Computed values

* rhombohedral C8H24As6BiN2RbS12 (R-3): DFT-HSE06 calculated VBM–CBM gap 2.78 eV
* AgMg2GaS4 (I-42m), F on S's site: r²SCAN with HSE06 band edges ε(1−/1+) − E_v 2.10 eV, E_c − ε(1−/1+) 1.17 eV